Calculated properties

Mg2Ni3Pt (P63/mmc, #194) / r²SCAN / unit cell volume (Z = 2) 165.0 Å³